| crystal | space group | case | functional | remark | result | measured |
|---|---|---|---|---|---|---|
| alpha-gallia | - | - | DFT (r2SCAN) | - | calculated Eg (direct) 3.81 eV | smallest direct gap 5.32 eV (corundum) |
| La2Au3Sn | Pmm2, #25 | 119Sn Mössbauer spectrum | DFT (r2SCAN) | - | isomer shift (IS) at the Sn site relative to CaSnO3 or SnO2 1.88 mm/s; quadrupole splitting (QS) at the Sn site -1.08 mm/s; Vzz at the Sn nucleus 12.7 ×10²¹ V/m²; EFG asymmetry parameter η at the Sn site 0.34 | - |
| BeZnTeS | Cm, #8 | - | DFT (PBEsol) | - | conduction-band effective mass 0.39 m0 | - |
| NaMg2(SeO3)2(OH) | Pnma | - | DFT (r2SCAN) | - | energy separation between the two highest valence bands 0.00 eV | - |
| Zr2MnCoIr2Al2 | P-4m2, #115 | - | DFT (r2SCAN) | - | N(EF) 0.26 per eV per atom | - |
| Y4N3S | R-3m | - | DFT (r2SCAN) | - | absorption cross section per unit volume of a small sphere in water from 400 to 700 nm 3.6 μm²/μm³; absorption cross section per unit volume of a small sphere in water from 700 to 1350 nm 30 μm²/μm³ | - |
| Mn2V3W(PO4)6 | P1 | - | r²SCAN+U | - | Vzz at the W nucleus -34.7 ×10²¹ V/m²; EFG asymmetry parameter η at the W site 0.04 | - |
| Ti5NbRu4 | P4/mmm, #123 | - | DFT (r2SCAN) | - | ε″ (interband, 3 eV) 26; ε″ (interband, 5 eV) 13 | - |
| NbPt5Al | P4/mmm, #123 | - | DFT (r2SCAN) | - | unscreened plasma frequency 3.22 eV; Fermi-surface rms average of vF 5.38 ×10⁵ m/s; product of electrical resistivity ρ and carrier mean free path λ 30.8 ×10⁻¹⁶ Ω m²; lowest plasma frequency ωp 2.32 eV; maximum Drude plasma frequency 3.58 eV; ρλ product along the best axis 24.3 ×10⁻¹⁶ Ω m² | - |
| BaZn2SiGe | Imm2 | - | DFT (LDA) | - | average volume per atom 19.8 Å³/atom | - |
| HfCoP | Pnma, #62 | - | HSE06 + spin-orbit coupling | - | intrinsic c-axis conductivity per unit relaxation time (σc/τ) at T = 300 K 13 ×10¹⁸ per Ω m s; intrinsic c-axis conductivity per unit relaxation time (σc/τ) at T = 600 K 20 ×10¹⁸ per Ω m s; intrinsic c-axis conductivity per unit relaxation time (σc/τ) at T = 900 K 28 ×10¹⁸ per Ω m s | - |
| Gd3S2F4 | I4/mmm, #139 | - | SevenNet-0 (machine-learned potential) | - | average volume per atom 16.3 Å³/atom | - |
| CaScSi3O8(OH) | P-1 | - | DFT (r2SCAN) | - | bulk/shear modulus ratio 1.65; longitudinal wave velocity 7.24 km/s; transverse elastic wave velocity vt 4.19 km/s; average speed of sound 4.65 km/s; Debye temperature (ΘD) 613 K; minimum lattice thermal conductivity 1.7 W/(m·K) | - |
| A-type lutetium(III) oxide | - | - | DD-r²SCANH+SOC | - | calculated VBM–CBM gap 6.51 eV | Lu2O3 (cubic, Ia-3): band gap 5.8 eV |
| wurtzite magnesium telluride | - | Sc_Mg, at the allowed chemical potentials that minimize its formation energy | r²SCAN+rVV10 with HSE06 band edges | - | E_form (EF at midgap) 0.62 eV | - |
| CsSrH2F | P4/mmm | - | hybrid DFT (HSE06) | doubtful | hole effective mass (harmonic mean over directions) 0.741 m0 | - |
| MgSO4·H2O | C2/c, #15 | - | r²SCAN+rVV10 | - | ε_STH − ε_VBM 2.35 eV; EST(h⁺) 0.91 eV | - |
| IrSiS | P2_1/c, #14 | carriers: holes | HSE06 with spin-orbit coupling where it matters, averaged at 300 K, over all directions | - | direction-averaged hole mass from HSE06 0.48 m0 | - |
| CuIn3Sb2Te2 | P-4m2, #115 | - | PET-OMAD-S (machine-learned potential) | - | Voigt–Reuss–Hill shear modulus 19.27 GPa; modulus of elasticity (Hill average) 50.60 GPa; elastic modulus C11 75.85 GPa; elastic modulus C12 22.24 GPa; elastic modulus C13 37.59 GPa; elastic modulus C33 59.63 GPa | - |
| Ti2Zn2Al | Cmmm, #65 | - | DFT (r2SCAN) | - | 3d-projected local density of states at the Fermi level per eV per titanium atom 0.86; 3d-projected local density of states at the Fermi level per eV per zinc atom 0.013; 3p-projected local density of states at the Fermi level per eV per aluminum atom 0.14 | - |
| NiMoO4 (nickel molybdate) | Cmcm, #63 | - | GW (G0W0@r²SCAN) | - | calculated VBM–CBM gap 4.11 eV | NiMoO4 (C2/m): band gap 2.2 eV |
| WNi6Zn | P4/mmm | - | DFT (r2SCAN) | - | Fermi-level density of states g(EF) in the presence of SOC 0.15 per eV per atom; atomisation energy per atom including spin-orbit effects 4.68 eV/atom | - |
| Ba6PdSe5 | C2/m, #12 | temperature: 300 K | r²SCAN+rVV10 | - | median mean free path of heat-carrying phonons 33 nm; median phonon group velocity (heat-carrying modes) 1.6 km/s; thermal-conductivity-weighted median phonon lifetime 19 ps | - |
| VTa4TiC6 | P-3m1, #164 | - | PET-OMAD-S (machine-learned potential) | - | bulk modulus 289 GPa | - |